{"compound": "CoPt4Ni3", "space_group": "I4/mmm, no. 139", "system": "at 1.5 GPa", "method": "optPBE-vdW", "density of electronic states g(E) within roughly 0.2 eV on either side of the Fermi level [states/eV per atom]": 1.408, "spin polarisation near the Fermi level [%]": -55.26, "maximum atom-resolved spin moment [μB]": 1.845}
{"compound": "Pt2ZnGa2", "space_group": "P-3m1, no. 164", "method": "WC", "density of electronic states g(E) within roughly 0.2 eV on either side of the Fermi level [states/eV per atom]": 0.292}
{"compound": "NbCo6Mo", "space_group": "P4/mmm, no. 123", "method": "PBEsol", "density of electronic states g(E) within roughly 0.2 eV on either side of the Fermi level [states/eV per atom]": 1.046, "spin polarisation near the Fermi level [%]": -14.17, "maximum atom-resolved spin moment [μB]": 0.949}
{"compound": "ZrMoSe3Te", "space_group": "P3m1, no. 156", "system": "at 2 GPa", "method": "BEEF-vdW", "density of electronic states g(E) within roughly 0.2 eV on either side of the Fermi level [states/eV per atom]": 0.472}
{"compound": "Ge2Si5C", "space_group": "Cmm2, no. 35", "method": "TASK", "density of electronic states g(E) within roughly 0.2 eV on either side of the Fermi level [states/eV per atom]": 0.034}
{"compound": "NbWPd2", "space_group": "Pmmm", "method": "PBEsol", "density of electronic states g(E) within roughly 0.2 eV on either side of the Fermi level [states/eV per atom]": 0.707, "isotropic shear modulus μ (Hill approximation) [GPa]": 107.3, "polycrystalline Young's modulus (Hill) [GPa]": 281.1, "ħω_p (directional average) [eV]": 6.025, "bulk resistivity × MFP, directional mean [10⁻¹⁶ Ω m²]": 8.656, "ν_VRH": 0.310}
{"compound": "WMoRh6", "space_group": "P-6m2", "method": "HSE12", "density of electronic states g(E) within roughly 0.2 eV on either side of the Fermi level [states/eV per atom]": 0.550}
{"compound": "ZrIrGa5", "space_group": "P4/mmm, no. 123", "system": "(001)-plane biaxial strain: -1%", "method": "r²SCAN", "density of electronic states g(E) within roughly 0.2 eV on either side of the Fermi level [states/eV per atom]": 0.331, "mean in-plane normal stress in the tension-positive convention [GPa]": -1.953}
{"compound": "La2InGa3Al4", "space_group": "Amm2, no. 38", "system": "+1.6% uniaxial deformation along [001], cell otherwise fixed", "method": "SCAN", "density of electronic states g(E) within roughly 0.2 eV on either side of the Fermi level [states/eV per atom]": 0.489}
{"compound": "(100)-oriented Hf2Nb3TiC6 surface", "space_group": "C2/m, no. 12", "system": "thickness t = 4.8 Å", "method": "r²SCAN", "density of electronic states g(E) within roughly 0.2 eV on either side of the Fermi level [states/eV per atom]": 0.470}
{"compound": "RaCr2Bi2", "space_group": "I4/mmm, no. 139", "method": "r²SCAN", "density of electronic states g(E) within roughly 0.2 eV on either side of the Fermi level [states/eV per atom]": 0.489, "maximum atom-resolved spin moment [μB]": 3.983}
{"compound": "Zr3S4Te2", "space_group": "P3m1", "system": "at 4.5 GPa", "method": "r²SCAN", "density of electronic states g(E) within roughly 0.2 eV on either side of the Fermi level [states/eV per atom]": 0.231}
{"compound": "Zr2MoGe2", "space_group": "P4/mbm, no. 127", "system": "(100)-plane biaxial strain: +2%", "method": "WC", "remark": "doubtful: the k-mesh, or the interpolation on it, may be too coarse", "density of electronic states g(E) within roughly 0.2 eV on either side of the Fermi level [states/eV per atom]": 0.334}
{"compound": "(110)-oriented Y3Co2Ni surface", "space_group": "P4/mmm, no. 123", "system": "thickness t = 9.4 Å", "method": "WC", "density of electronic states g(E) within roughly 0.2 eV on either side of the Fermi level [states/eV per atom]": 0.930, "spin polarisation near the Fermi level [%]": -34.02, "maximum atom-resolved spin moment [μB]": 0.792}
{"compound": "V6GeSi", "space_group": "Pm-3", "system": "at 6 GPa", "method": "optB88-vdW", "density of electronic states g(E) within roughly 0.2 eV on either side of the Fermi level [states/eV per atom]": 1.496}
{"compound": "Fe5Rh", "space_group": "C2/m, no. 12", "method": "r2SCAN+rVV10", "density of electronic states g(E) within roughly 0.2 eV on either side of the Fermi level [states/eV per atom]": 0.480, "spin polarisation near the Fermi level [%]": -48.06, "maximum atom-resolved spin moment [μB]": 2.966}